DFT results

Formula & Symmetry & System & Method & Remark & Result \\
\hline
Sc3Ir2Pd & P4/mmm & - & r²SCAN & - & absorptive part of the interband relative permittivity at 3 eV 7.6; absorptive part of the interband relative permittivity at 5 eV 16 \\
yttrium tantalate & Cmc21 & - & r²SCAN & - & spontaneous polarization 45.3 μC cm⁻²; barrier height for polarisation switching, upper bound 24.2 meV/atom; polar well depth ΔE per atom (upper bound) 24.2 meV/atom; upper bound on the ideal switching field 10.0 MV/cm; E_nonpolar − E_polar 24.2 meV/atom \\
C8H12Br2O4 & P21/c & - & r2SCAN+rVV10 & - & heat of formation -0.4 eV/atom \\
LaFe2Si2 (001) surface & I4/mmm & top layer La, then Si & r²SCAN & - & work function φ 2.2 eV \\
SrHfSb2O8 & P-3m1 & - & PBEsol & doubtful & directional harmonic mean hole mass ⟨1/m_h*⟩⁻¹ 3.444 m0 \\
VCrIrPt & Pmmm & - & r²SCAN & - & NN Cr–Pt separation 2.67 Å; NN V–Ir separation 2.67 Å \\
Tl3Sr2BiO8 & R3m & - & HSE06 & - & theoretical minimum direct energy gap 2.45 eV; theoretical E_g^SOC 2.28 eV; theoretical smallest direct gap including spin–orbit coupling (SOC) 2.37 eV \\
amorphous Sn0.31Zn0.3Si0.24Ga0.15O1.625 & - & - & r2SCAN+rVV10 & a learned potential made the glass & harmonic lattice specific heat C_V at 500 K 0.568 J/g·K; harmonic lattice specific heat C_V at 600 K 0.591 J/g·K \\